| Compound | Symmetry | Theory | Result |
|---|---|---|---|
| Cu2Al2SO3 | Cm, #8 | r2SCAN | volume of the conventional unit cell (16 atoms) 179.9 Å³ |
| Fe2CoIr | P4/mmm, #123 | r2SCAN | volume of the conventional unit cell (Z = 1) 50.16 Å³; volume per atom 12.54 Å³ |
| Mg3HfO2(BO3)2 | P2_1/c, #14 | r²SCAN+rVV10 | volume of the conventional unit cell 555.0 Å³; number of atoms in the cell 56 |
| Rb2(NO2)Cl | Cm | HSE06+D3 | volume of the conventional unit cell (12 atoms) 305.6 Å³; volume per atom 25.47 Å³ |
| RhCoInAl | F-43m, #216 | PBEsol | volume of the conventional unit cell 223.7 Å³; number of formula units Z 4 |
| CaZnSi | P63/mmc | r2SCAN | volume of the conventional unit cell 126.5 Å³; number of formula units Z 2 |
| Ba2CaNbO6 | C2/m | PBEsol | volume of the conventional unit cell 300.5 Å³; number of atoms in the cell 20 |
| ZrIr7 | Fm-3m | LDA | volume of the conventional unit cell 457.0 Å³; number of formula units Z 4 |
| CsLi2TlCl4 | I422, #97 | r2SCAN | volume of the conventional unit cell (16 atoms) 423.2 Å³; volume per atom 26.45 Å³ |
| KMoSn3 | Pm-3m, #221 | r2SCAN | volume of the conventional unit cell (Z = 1) 148.9 Å³ |
| ScPtZn | I4mm, #107 | TM | volume of the conventional unit cell 98.06 Å³; number of formula units Z 2 |
| CoNiSi2 | P4/mmm | LDA | volume of the conventional unit cell 41.80 Å³; number of formula units Z 1 |
| HfTi3O8 | C222, #21 | MACE-MPA-0+D3(BJ) (machine-learned potential) | volume of the conventional unit cell (24 atoms) 292.5 Å³ |
| LiAg2F6 | Pc, #7 | r2SCAN | volume of the conventional unit cell (18 atoms) 232.7 Å³ |
| Mg2Hg3ZnS6 | P3m1, #156 | HSE06 | volume of the conventional unit cell 286.6 Å³; number of atoms in the cell 12; volume per atom 23.88 Å³ |
| CdY2Ag | P4/mmm, #123 | SG4 | volume of the conventional unit cell (Z = 1) 96.58 Å³ |